DFT results

alamosite (lead metasilicate), neutral vacant Pb site (Va_{Pb}) (site 3 of 3), 60 atoms per supercell, pure elements as reference by SevenNet-0 (machine-learned potential) → defect formation energy 3.36 eV